Computed values

r²SCAN with HSE06 band edges predicts that a lanthanum-for-strontium substitution (LaSr) in Ba3 O7 Sr4 [#71] (4i site at (0, 0, 0.43), under the growth conditions most favorable for the defect) has an energy of defect formation with the Fermi level at the gap centre of -1.43 eV.
r²SCAN+rVV10 with HSE06 band edges gives a tin-for-tellurium substitution (SnTe) in Se2 Te1 [#166] (at the chemical potential limit most favorable to the defect) (remark: further charges may be stable) an energy of defect formation with the Fermi level at the gap centre of 0.01 eV.
r²SCAN with HSE06 band edges predicts that N on O's site in ZrSiO4 [I41/amd] (in the growth that favours it most) has an energy of defect formation with the Fermi level at the gap centre of 1.67 eV.
r²SCAN with HSE06 band edges gives a missing oxygen atom (VO) in orthorhombic-I hafnium(IV) oxide [#61] (Wyckoff 8c, x = 0.0, y = 0.02, z = 0.74, in the chemical potential limit that most favors the defect) (remark: further charges may be stable) an energy of defect formation with the Fermi level at the gap centre of -0.77 eV.
r²SCAN with HSE06 band edges predicts that a missing oxygen atom (VO) in C3A [#139] (Wyckoff position 8g (0, 0.5, 0.08), chemical potential limit giving the lowest defect formation energy) has an energy of defect formation with the Fermi level at the gap centre of -0.69 eV.
r²SCAN+rVV10 with HSE06 band edges gives Pb on Bi's site in Ca2Bi2Se5 [P-3m1] (in the growth that favours it most) (remark: further charges may be stable) an energy of defect formation with the Fermi level at the gap centre of 0.07 eV.
r²SCAN+rVV10 with HSE06 band edges predicts that a vanadium-for-tungsten substitution in tungsten sulfide selenide [#187] (lattice site 1a (0 0 0), growth environment most favourable for its incorporation) (remark: further charges may be stable) has an energy of defect formation with the Fermi level at the gap centre of -0.06 eV.
r²SCAN+rVV10 with HSE06 band edges gives Sb on Sn's site in α-SnS [Pnma] (in the growth that favours it most) (remark: further charges may be stable) an energy of defect formation with the Fermi level at the gap centre of 0.36 eV.
r²SCAN+rVV10 with HSE06 band edges gives Sn on In's site in Ag2InAlSe4 [I-4] (in the growth that favours it most) an energy of defect formation with the Fermi level at the gap centre of 0.39 eV.
r²SCAN+rVV10 with HSE06 band edges predicts that F on O's site in Se2O5 [P21/c] (site 4e at 0.21 0.61 0.88, in equilibrium with the phases into which the crystal would decompose) (remark: further charges may be stable) has an energy of defect formation with the Fermi level at the gap centre of 0.28 eV.
r²SCAN with HSE06 band edges gives Sr vacancy in SrSiO3 [Pm-3m] (in the growth that favours it most) an energy of defect formation with the Fermi level at the gap centre of 0.26 eV.
r²SCAN+rVV10 with HSE06 band edges predicts that Eu on Sb's site in ScSbTe3 [Pnma] (in the growth that favours it most) (remark: further charges may be stable) has an energy of defect formation with the Fermi level at the gap centre of 0.27 eV.